Compound	Functional	Unit cell volume [Å³]	Number of atoms in the cell
B3 AlAs	GFN1-xTB (tight binding)	173.6	8